Calculated properties

Ba4OF6 (P4_2/nmc, tetragonal) was studied in r²SCAN, where its average Bader volume of Ba equals 25.7 Å3, its average Bader volume of O equals 21.8 Å3 and its average Bader volume of F equals 17.4 Å3.

Within r²SCAN, CrPd6In (P4/mmm) is found to have a d ln μ/d ln V of the magnetic moment μ of 0.68 and a modulus of hydrostatic compression of 163 GPa.

Within r²SCAN, NiZnP (F-43m, cubic) is found to have an absorption cross section per unit volume of a small sphere in water from 400 to 700 nm of 11 μm²/μm³ and an absorption cross section per unit volume of a small sphere in water from 700 to 1350 nm of 16 μm²/μm³.

Within r2SCAN+rVV10 with HSE06 band edges, S vacancy in Hg2Cd3SeS4 (I-4m2) (site 4f at 0 0.5 0.65, in the growth that favours it most) (remark: further charges may be stable) is found to have an energy of formation for net charge +2 with the electron chemical potential at the VBM of 0.27 eV and an energy of formation for net charge 0 with the electron chemical potential at the VBM of 1.16 eV.

Within HSE, a neutral V vacancy (16-fold site) in Ti2V11 (R-3m) (52-atom cell, V-rich) (remark: doubtful: it includes the strain energy of another functional's geometry) is found to have a formation energy of 5.12 eV.

Within r²SCAN, the 189Os Mössbauer resonance in Ca2YOsO6 (P2_1/c, monoclinic) is found to have an Os isomer shift relative to a ¹⁸⁹Ir source of -0.09 mm/s.

Within r2SCAN+U, SrCo(CO3)2 (P-1) is found to have an electron effective mass m* of 47.00 m_0.

GeSiS3 (C2/m, monoclinic) was studied in AMSET (on HSE06's bands), where its electron mobility in the photodiode equals 75.7 cm²/Vs and its hole mobility in the photodiode equals 18.7 cm²/Vs.

Within rev-vdW-DF2, TlAgS (P4/nmm, tetragonal) is found to have a cell volume per atom of 23.4 A^3/atom.

A (110) slab of Z-phase CrNbN (CrNbN-terminated, with CrNbN beneath) was studied in r²SCAN, where its WF equals 3.86 eV.

Bi3Sb (R3m) was studied in r2SCAN+rVV10, where its mean Bader effective charge QB of Bi equals 0.06 e and its mean Bader effective charge QB of Sb equals -0.19 e.

Within r²SCAN, Ru2FeSi (R-3m, rhombohedral) is found to have a density ρ of 9.36 g/cm³, an E_hull (compound itself excluded from the hull) of 45 meV per atom, a cohesive energy of 5.89 eV per atom and a density of states at the Fermi level of 0.25 per eV per atom.

Within r2SCAN+D3(BJ), tellurium dioxide (P4_2/mbc, tetragonal) is found to have a calculated electronic band gap of 3.93 eV. In experiments on TeO2 (P41212), the optical gap is 3.5 eV.

LaY(AsO4)2 (I-4, tetragonal) was studied in r²SCAN, where its root-mean-square displacement of lanthanum along the c axis at 298 K equals 0.063 Å, its rms displacement of La perpendicular to c at 298 K equals 0.069 Å, its root-mean-square displacement of yttrium along the c axis at 298 K equals 0.068 Å, its rms displacement of Y perpendicular to c at 298 K equals 0.071 Å, its root-mean-square displacement of arsenic along the c axis at 298 K equals 0.067 Å and its rms displacement of As perpendicular to c at 298 K equals 0.059 Å.

TbAg2In (Fm-3m, cubic) was studied in r²SCAN, where its indium 5p occupation number per atom equals 2.7 and its DOS-weighted average of E − EF over occupied In 5p states equals -2.41 eV.

Pt5ZnBi (P4/mmm, tetragonal) was studied in r²SCAN, where its N(EF) equals 0.48 per eV per atom.

Within r²SCAN, MnFeGa (Pnma, orthorhombic) is found to have a mean Bader effective charge QB of Mn of 0.36 e, a mean Bader effective charge QB of Fe of -0.05 e and a mean Bader effective charge QB of Ga of -0.32 e.

Within r²SCAN, ScMnFeGe2 (I-4m2, tetragonal) is found to have a stiffness matrix element C11 of 132 GPa, a stiffness matrix element C12 of 78.2 GPa, a stiffness matrix element C13 of 60.8 GPa, a stiffness matrix element C33 of 215 GPa, a stiffness matrix element C44 of 57.6 GPa and a stiffness matrix element C66 of 74.7 GPa.

Within r²SCAN, Cs2LiY(BH4)6 (Fm-3, cubic) is found to have an electric field gradient Vzz at Cs of 0.00 ×10²¹ V/m², an electric field gradient Vzz at Li of 0.00 ×10²¹ V/m², an electric field gradient Vzz at Y of 0.00 ×10²¹ V/m², an electric field gradient Vzz at B of -0.69 ×10²¹ V/m², an asymmetry parameter η of the B EFG tensor of 0.98 and a size of the B NMR quadrupolar coupling CQ of 0.676 MHz.

CaIrGaSn (Cmc2_1, orthorhombic) was studied in GGA-PBEsol (remark: without LO-TO splitting), where its top zone-centre optical mode equals 218 cm⁻¹.

Y5Ge3 (P6_3/mcm, hexagonal) was studied in r²SCAN, where its net magnetization equals 0.00 μB per atom.

Within r²SCAN, Co2Al3 (I4/mmm) is found to have an rms electron velocity at the Fermi level of 5.06 10⁵ m/s.

Ti5Te4 (I4/m, tetragonal) (-3% [110] uniaxial strain, lateral dimensions fixed) was studied in r²SCAN, where its mean nearest-neighbour distance equals 2.765 Å, its shortest Te–X distance (X in the first shell) equals 2.752 Å and its longest Te–neighbour distance in the first coordination sphere equals 2.884 Å.

Ta2MoRh (Fm-3m, cubic) was studied in r²SCAN, where its Drude plasma frequency equals 5.28 eV, its root-mean-square Fermi velocity equals 4.59 ×10⁵ m/s and its resistivity–mean free path product (ρλ) equals 8.53 ×10⁻¹⁶ Ω m².